Computed values

Within r2SCAN+rVV10, hexagonal Na3Sb (remark: without LO-TO splitting) is found to have an ω_max(Γ) of 206 cm⁻¹.

Within r²SCAN, VFeNiAl (space group F-43m) is found to have an interband imaginary permittivity ε″ at 3 eV of 24 and an interband imaginary permittivity ε″ at 5 eV of 5.6.

Within r2SCAN+U+rVV10, K2VI4Br2 (space group C2/m) is found to have a bromine electric field gradient (Vzz) of 18.5 ×10²¹ V/m², an EFG asymmetry (Br) of 0.02, a magnitude of CQ(Br) of 138 MHz and a maximum bromine nuclear quadrupole resonance (NQR) frequency of 69.2 MHz.

Within r2SCAN+rVV10, the (010) facet of CuInZrSe2S (space group Cmcm) (another cut of the same face) is found to have a surface energy of 0.34 J m-2.